First-principles data

## HgC12N6H8Br2 (P-1)
r2SCAN + spin-orbit coupling results
remark: The undoped crystal's own electrons and holes change the coefficient by 10 μV/K or more up to 10¹⁸ per cm³ at 900 K, and the second set's often at heavier doping and lower temperature too. Those values hang on the gap, and on giving electrons and holes the same relaxation time. r2SCAN usually makes a gap too narrow. HSE06 gives these bands a gap of 2.51 eV
undoped electrical conductivity over relaxation time along the best-conducting direction at 900 K: 0.0050 ×10¹⁸ per Ω m s
second-highest principal conductivity over scattering time at 900 K without doping: 0.0014 ×10¹⁸ per Ω m s
undoped σ/τ along the least conducting axis at 900 K: 0.00080 ×10¹⁸ per Ω m s

## InSbS (C2/m)
r2SCAN + spin-orbit coupling results
remark: The undoped crystal's own electrons and holes change the coefficient by 10 μV/K or more up to 10¹⁸ per cm³ at 900 K, and the second set's often at heavier doping and lower temperature too. Those values hang on the gap, and on giving electrons and holes the same relaxation time. r2SCAN usually makes a gap too narrow. HSE06 gives these bands a gap of 1.34 eV
undoped electrical conductivity over relaxation time along the best-conducting direction at 600 K: 0.00013 ×10¹⁸ per Ω m s
undoped electrical conductivity over relaxation time along the best-conducting direction at 900 K: 0.0081 ×10¹⁸ per Ω m s
second-highest principal conductivity over scattering time at 600 K without doping: 0.00010 ×10¹⁸ per Ω m s
second-highest principal conductivity over scattering time at 900 K without doping: 0.0069 ×10¹⁸ per Ω m s
undoped σ/τ along the least conducting axis at 600 K: 0.00010 ×10¹⁸ per Ω m s
undoped σ/τ along the least conducting axis at 900 K: 0.0068 ×10¹⁸ per Ω m s

## IrSbAs (P21/c)
r2SCAN + spin-orbit coupling results
remark: The undoped crystal's own electrons and holes change the coefficient by 10 μV/K or more up to 10¹⁸ per cm³ at 900 K, and the second set's often at heavier doping and lower temperature too. Those values hang on the gap, and on giving electrons and holes the same relaxation time. r2SCAN usually makes a gap too narrow. HSE06 gives these bands a gap of 1.22 eV
intrinsic σ/τ at 600 K: 0.0016 ×10¹⁸ per Ω m s
intrinsic σ/τ at 900 K: 0.064 ×10¹⁸ per Ω m s

## tetragonal BiOI (P4/nmm)
r2SCAN + spin-orbit coupling results
relaxation-time-normalized electrical conductivity of the undoped crystal parallel to the a axis at 900 K: 0.0024 ×10¹⁸ per Ω m s
σc/τ (undoped, 900 K): 0.00011 ×10¹⁸ per Ω m s

## LaInTe2 (Amm2)
r2SCAN + spin-orbit coupling results
remark: The undoped crystal's own electrons and holes change the coefficient by 10 μV/K or more up to 10¹⁹ per cm³ at 600 K and up to 10²⁰ at 900 K, and the second set's often at heavier doping and lower temperature too. Those values, of which some even have their sign reversed, hang on the gap, and on giving electrons and holes the same relaxation time. r2SCAN usually makes a gap too narrow. HSE06 gives these bands a gap of 0.41 eV
σc/τ (undoped, 300 K): 0.0012 ×10¹⁸ per Ω m s
σc/τ (undoped, 600 K): 0.047 ×10¹⁸ per Ω m s
σc/τ (undoped, 900 K): 0.23 ×10¹⁸ per Ω m s

## iridium tribromide (C2/m)
r2SCAN + spin-orbit coupling results
intrinsic σ/τ at 900 K: 0.00037 ×10¹⁸ per Ω m s

## Mg4GeSi (P4/mmm)
HSE06 + spin-orbit coupling results
intrinsic σ/τ at 300 K: 0.00075 ×10¹⁸ per Ω m s
intrinsic σ/τ at 600 K: 0.12 ×10¹⁸ per Ω m s
intrinsic σ/τ at 900 K: 0.85 ×10¹⁸ per Ω m s

## Ba2GeP2 (P21/c)
HSE06 + spin-orbit coupling results
intrinsic σ/τ at 600 K: 0.00083 ×10¹⁸ per Ω m s
intrinsic σ/τ at 900 K: 0.032 ×10¹⁸ per Ω m s

## Cd2Si2AsP3 (C2)
HSE06 + spin-orbit coupling results
intrinsic σ/τ at 900 K: 3.4e-05 ×10¹⁸ per Ω m s

## Hf2RuPdSb2 (I-42d)
HSE06 + spin-orbit coupling results
intrinsic σ/τ at 600 K: 0.00016 ×10¹⁸ per Ω m s
intrinsic σ/τ at 900 K: 0.011 ×10¹⁸ per Ω m s

## B2AsP (I-42d)
r2SCAN + spin-orbit coupling results
intrinsic σ/τ at 600 K: 2e-05 ×10¹⁸ per Ω m s
intrinsic σ/τ at 900 K: 0.0033 ×10¹⁸ per Ω m s

## AgAl3As2Te2 (P-4m2)
HSE06 + spin-orbit coupling results
intrinsic σ/τ at 900 K: 0.0013 ×10¹⁸ per Ω m s